First-principles data

Compound	Symmetry	System	Method	Remark	Result
B3NP2	Imm2	+3% uniaxial strain along [010]	r²SCAN	-	longest distance from B to its first shell of neighbours 1.743 Å; mean transverse strain -0.391 %
ScPtZn	Cmcm	-	r²SCAN	-	elastic constant (C44) 52.1 GPa; elastic constant (C55) 74.3 GPa; elastic constant (C66) 51.7 GPa
orthorhombic Ge4Ti5	No. 62	-	GGA-PBEsol	-	electron phonon coupling lambda 0.25; three lowest branches share of lambda 4 %; superconducting temperature 0.00 K; superconducting temperature anisotropic 0.00 K; Sommerfeld coefficient with phonon enhancement 15 mJ/(K² mol of formula units); states of both spins at Fermi level 0.55 per eV per atom
monoclinic AgBiCuF6	No. 15	-	r2SCAN+U	-	magnetic moment 0.00 μB/atom
monoclinic AgAlSTe	No. 9	at 300 K	r2SCAN+rVV10	-	lattice thermal conductivity within one 100 nm grain (a) 0.77 W/(m K); lattice thermal conductivity within one 100 nm grain (b) 0.63 W/(m K); lattice thermal conductivity within one 100 nm grain (c) 0.95 W/(m K)
Rh4C	R-3m	no spin	r²SCAN	-	calculated band gap 0.00 eV
orthorhombic disilver selenide	No. 63	-	r²SCAN	-	colour CIELAB (L*) 67; colour CIELAB (a*) 2; colour CIELAB (b*) -4; colour CIELAB (C*) 5
gallium monophosphide	-	interstitial Li (Li_i) diffusion, singly positive	RPA+ on HSE06's orbitals	-	migration barrier (in all three dimensions) 0.66 eV
zinc rhodate spinel	-	-	r²SCAN	-	bulk modulus 199 GPa
Sc4ZrCu	P4/mmm	-	r²SCAN	-	resistivity at 300 K 93.9 μΩ cm
HfTiVTe6	P3m1	-	TM	-	magnetic moment 0.14 μB/atom
hexagonal MnPt3	No. 194	-	r²SCAN	-	states at Fermi level with spin-orbit coupling 0.84 per eV per atom; cohesive energy with spin-orbit coupling 5.09 eV/atom
monoclinic Cs5H3I2	No. 12	-	r2SCAN+rVV10	-	formation energy -0.87 eV/atom
trigonal Bi2Li3Y	No. 164	-	r2SCAN+rVV10, Reuss's bound at 300 K	-	Reuss bulk modulus at 300 K by r2SCAN with dispersion forces 39.7 GPa
P2_1/c La2SiO5(100) covered by Pm-3m MgAg(100)	-	-	r2SCAN+rVV10	this method failed a lab check: work of separation	work of separation 0.92 J/m²
cubic palladium monotelluride	No. 216	-	HSEsol	-	density of states within about 0.2 eV of the Fermi level 0.625 states/eV per atom; mean Fermi velocity 9.575 10⁵ m/s; energy relative to the P63/mmc structure 299.6 meV/atom